When MgCuSn intermetallic in P63mc, No. 186 is calculated with r2SCAN, the plasma frequency is 6.62 eV, the Fermi-surface rms average of vF is 8.42 ×10⁵ m/s, the product of resistivity and mean free path is 10.1 ×10⁻¹⁶ Ω m², the ωp,min is 6.52 eV, the max. plasma freq. is 6.82 eV and the ρλ product along the best axis is 8.77 ×10⁻¹⁶ Ω m².